DFT results

Calculations on Al<sub>2</sub>Ni (I4/mmm, tetragonal) with r²SCAN yield an energy above hull of 59 meV/atom, a cohesive energy of 4.42 eV/atom, a states at Fermi level of 0.37 per eV per atom, an unenhanced Sommerfeld coefficient of 2.64 mJ/(mol K²) and a density of 4.19 g/cm³.
With r2SCAN+rVV10, we obtain for amorphous Ge28Si17Te29Se26 (remark: a learned potential made the glass) a vibrational entropy at 300 K of 4.79 k_B per atom and a zero-point energy of 30.0 meV/atom.
With r²SCAN, we obtain for Pd<sub>2</sub>ScBa (P4/mmm, tetragonal) an energy above hull of 80 meV/atom, a cohesive energy of 4.23 eV/atom, a states at Fermi level of 0.46 per eV per atom, an unenhanced Sommerfeld coefficient of 4.32 mJ/(mol K²) and a density of 7.25 g/cm³.
With PBEsol+DMFT, we obtain for SnVW<sub>2</sub>S<sub>8</sub> (Imm2, orthorhombic) ((010) in-plane biaxial strain of -0.75%) an electronic heat capacity coefficient γ of 32.80 mJ/(mol K²).
With r²SCAN, we obtain for Li<sub>2</sub>O (Fm-3m, cubic) a density at 300 K of 2.01 g/cm³, a static bulk modulus of 87 GPa, a bulk modulus at 0 K of 80 GPa, a bulk modulus at 300 K of 78 GPa, a heat capacity at constant pressure at 300 K of 54.0 J/(mol K) and a specific heat at 300 K of 1.81 J/(g K). Experimentally, Li2O (Fm-3m) has a density of 2.013 g/cm³ (CaF2 type), a bulk modulus of 89 GPa (room temperature or extrapolated to static limit) and a heat capacity of 54.18 J/(mol K) (298.15 K).
Calculations on infinite-layer CuCaO<sub>2</sub> (sheared by +5.4% between the [001] and [100] axes) with PBEsol+DMFT yield an electronic heat capacity coefficient γ of 3.692 mJ/(mol K²).
With r2SCAN, quasi-harmonic to first order, at constant pressure, with the electrons' part, if any, we obtain for MoTa<sub>4</sub>C<sub>4</sub> (P3m1, trigonal) a heat capacity at constant pressure at 300 K by r2SCAN of 174.6 J/(mol K).
With a learned potential, quasi-harmonic to first order, at constant pressure, without any electrons' part, on a structure that the potential relaxed and DFT didn't, we obtain for orthorhombic BeSiN2 (Pna21) a heat capacity at constant pressure at 300 K by a learned potential of 50.4 J/(mol K).
With r2SCAN+rVV10, we obtain for amorphous BSiON (21.9 at.% B, 19.5 at.% Si, 32.2 at.% O and 26.4 at.% N) (remark: a learned potential made the glass) a vibrational entropy at 300 K of 1.35 k_B per atom and a zero-point energy of 122 meV/atom.
Calculations on Ir<sub>7</sub>Ni<sub>2</sub>CoFe<sub>2</sub> (Cmmm, orthorhombic) (superlattice with a 1 + 1 repeat) with PBEsol+DMFT yield an electronic heat capacity coefficient γ of 61.12 mJ/(mol K²).
Calculations on Mn2Fe3Al4 (P-3m1) with r2SCAN+DMFT at 600 K with a fixed double counting yield a magnetic ions' share of the states at the poorer edge of the gap by DMFT, taken as 0 if there is no gap or a wide band sets it of 0.00 % and an electronic heat capacity coefficient by DMFT of 132.48 mJ/(mol K²).
With r²SCAN, we obtain for Ru<sub>6</sub>CaAs<sub>4</sub> (P-6m2, hexagonal) an energy above hull of 53 meV/atom, a cohesive energy of 5.07 eV/atom, a states at Fermi level of 0.45 per eV per atom, an unenhanced Sommerfeld coefficient of 11.8 mJ/(mol K²) and a density of 9.31 g/cm³.
With r²SCAN, we obtain for MnNi5Ge (P4/mmm) an energy above hull of 115 meV/atom, a cohesive energy of 4.46 eV/atom, a states at Fermi level of 0.69 per eV per atom, an unenhanced Sommerfeld coefficient of 11.41 mJ/(mol K²) and a density of 8.31 g/cm³.
With r²SCAN, we obtain for Y<sub>5</sub>SbP<sub>4</sub> (R-3m, rhombohedral) an energy above hull of 20 meV/atom, a cohesive energy of 5.43 eV/atom, a states at Fermi level of 0.15 per eV per atom, an unenhanced Sommerfeld coefficient of 3.5 mJ/(mol K²), a density of 4.75 g/cm³ and a formation energy with spin-orbit coupling of -1.759 eV/atom.
With PBEsol+DMFT, we obtain for Ru<sub>3</sub>Zr<sub>3</sub>GeSi<sub>2</sub> (P-62m, hexagonal) an electronic heat capacity coefficient γ of 11.052 mJ/(mol K²).
Calculations on Au<sub>8</sub>Ag<sub>2</sub>Nb (C2/m, monoclinic) with r²SCAN yield an energy above hull of 34 meV/atom, a cohesive energy of 3.65 eV/atom, a states at Fermi level of 0.32 per eV per atom, an unenhanced Sommerfeld coefficient of 8.2 mJ/(mol K²), a density of 16.33 g/cm³ and a formation energy with spin-orbit coupling of -0.067 eV/atom.